At the r2SCAN+rVV10 level, tetragonal InGaP2(100) [zincblende (110)] on a tetragonal RuIn3(101) substrate shows a work of separation of 1.51 J/m², a shortest distance across of 2.41 Å and an interface dipole of 0.51 eV.
According to r2SCAN+rVV10, tetragonal MgF2(100) on a cubic CsH(100) substrate has a work of separation of 0.415 J/m², a shortest distance across of 1.96 Å and an interface dipole of 3.35 eV.